Calculated properties

With r2SCAN, we obtain for LuIn3Al4O12 (R3) a volume of the unit cell (hexagonal axes) of 609.7 Å³ and a number of atoms in the cell of 60. Calculations on TlAlTeO₆ (P312) with HSE06 yield a volume of the conventional unit cell (Z = 1) of 103.8 Å³. Calculations on Ga₄NP₂Sb (P-4m2) with PET-OMAD-S (machine-learned potential) yield a conventional cell volume of 154.1 Å³ and a number of formula units Z of 1. Calculations on ordered In₀.₅Ga₀.₅Se (R3m) with r2SCAN+rVV10 yield a unit cell volume (hexagonal axes) of 322.0 Å³, a number of atoms in the cell of 12 and a volume per atom of 26.83 Å³. With PBEsol, we obtain for Hf₂SnBi₃ (P-4m2) a cell volume of 150.8 Å³ and a number of formula units Z of 1. Calculations on ZrO(SO₄) (C2/c) with r2SCAN+D4 yield a unit cell volume (Z = 4) of 379.1 Å³ and a volume per atom of 13.54 Å³. Calculations on BiAuI₂Br₂ (C2/m) with r2SCAN yield a volume of the conventional unit cell of 471.5 Å³ and a number of formula units Z of 2. Calculations on La₆FeRuBi₂ (R3m) with r2SCAN yield a conventional cell volume (hexagonal axes, 30 atoms) of 924.8 Å³. Calculations on SbAlPAs (Pmn21) with PET-OMat-S (machine-learned potential) yield a cell volume of 207.9 Å³, a number of atoms in the cell of 8 and a volume per atom of 25.99 Å³. With LDA, we obtain for CoPtSi₄ (P4/mmm) a volume of the conventional unit cell (6 atoms) of 83.30 Å³. With r2SCAN, we obtain for Dy₄MgCo (F-43m) a volume of the conventional unit cell of 2447 Å³, a number of atoms in the cell of 96 and a volume per atom of 25.49 Å³. Calculations on GaSiO₂ (P1) with r2SCAN yield a conventional cell volume (Z = 20) of 1323 Å³. With SevenNet-0+D3(BJ) (machine-learned potential), we obtain for SrCaZr₂O₆ (P4/mmm) a unit cell volume of 143.8 Å³ and a number of formula units Z of 1. With r2SCAN, we obtain for V2OsC (P63/mmc) a unit cell volume (8 atoms) of 90.88 Å³ and a volume per atom of 11.36 Å³. Calculations on MnAlTaO₆ (P4₂nm) with HSE06 yield a volume of the unit cell of 177.7 Å³ and a number of atoms in the cell of 18. With r2SCAN+rVV10, we obtain for ZnH8C6O4 (P-1) a volume of the unit cell of 345.4 Å³ and a number of formula units Z of 2. Calculations on Pd₂ZnSi₂ (C2/m) with r2SCAN yield a unit cell volume (Z = 2) of 159.9 Å³. With LDA, we obtain for SrHfO₃ (R-3c) a volume of the unit cell (hexagonal axes, Z = 6) of 395.5 Å³ and a volume per atom of 13.18 Å³. Calculations on NaBrO₃ (P2₁3) with revPBE+D3 yield a unit cell volume of 307.4 Å³ and a number of formula units Z of 4. Calculations on ZrPdAg (P4/nmm) with LDA yield a conventional cell volume of 103.0 Å³, a number of atoms in the cell of 6 and a volume per atom of 17.16 Å³. Calculations on thiospinel CuNi₂S₄ with r2SCAN yield a cell volume V of 869.7 Å³, a number of formula units Z of 8 and a volume per atom of 15.53 Å³. With PET-MAD-S 1.6 (machine-learned potential), we obtain for CaPd2Si2 (Fmmm) a conventional cell volume of 347.7 Å³, a number of formula units Z of 4 and a volume per atom of 17.38 Å³. With r2SCAN, we obtain for Cd₂(SO₄)(OH)₂ (P2₁/c) a conventional cell volume (44 atoms) of 521.8 Å³. Calculations on antiperovskite Ca₃SnO (Pm-3m) with r2SCAN0 yield a cell volume V (Z = 1) of 111.3 Å³ and a volume per atom of 22.26 Å³. Calculations on PtS₂ (P2₁/c) with optB88-vdW yield a volume of the conventional unit cell (Z = 2) of 117.8 Å³ and a volume per atom of 19.63 Å³. With PBE, we obtain for In3NPSb (P3m1) a cell volume V (Z = 1) of 153.4 Å³. Calculations on Y8TeSeS8 (P-1) with PBEsol yield a cell volume of 434.4 Å³ and a number of formula units Z of 1. Calculations on PdCuMg₂ (P4/mmm) with r2SCAN yield a cell volume V of 62.01 Å³ and a number of atoms in the cell of 4. Calculations on ordered Cd₀.₈₇₅Zn₀.₁₂₅Te (P3m1) with PET-OMat-S (machine-learned potential) yield a unit cell volume (16 atoms) of 568.0 Å³ and a volume per atom of 35.50 Å³. Calculations on TaIrCo₄ (F-43m) with PBEsol yield a cell volume V (Z = 4) of 287.2 Å³. With PBE, we obtain for SrFeNSe₂ (P4/mmm) a unit cell volume of 95.87 Å³ and a number of atoms in the cell of 5. Calculations on RuSn (Pm-3m) with r2SCAN+SOC yield a unit cell volume of 33.00 Å³, a number of atoms in the cell of 2 and a volume per atom of 16.50 Å³.